{"formula": "TaNb3C4", "sg": "Pm-3m, cubic", "xc": "PBEsol", "mean linear thermal expansion coefficient at 300 K [10⁻⁶/K]": 5.310, "mean Grüneisen parameter at 300 K": 1.877, "heat capacity at constant pressure at 300 K [J/(mol K)]": 148.80, "entropy at 298.15 K [J/(mol K)]": 142.32}
{"formula": "LiGdO2", "sg": "Cmc2_1, orthorhombic", "xc": "a learned potential, harmonic, at constant volume, on a structure that the potential relaxed and DFT didn't", "harmonic heat capacity at 298 K by a learned potential [J/(mol K)]": 76.4}